TiNb5C4 in C2/m, (10-2) surface / RPBE / *CO adsorption energy ΔE from RPBE -3.71 eV
monoclinic Ba4Nb25O40(001) surface in P2/m / RPBE / *CO adsorption energy ΔE from RPBE -0.551 eV
cubic OsIrAl2(110) surface in Fm-3m / RPBE / *CO adsorption energy ΔE from RPBE -2.352 eV
monoclinic PrAu9Zn3(001) surface in C2/m / RPBE / *CO adsorption energy ΔE from RPBE -0.34 eV / *H2O adsorption energy ΔE from RPBE -0.20 eV / difference in adsorption energies ΔΔE_ads(CO − H2O) at the RPBE level -0.15 eV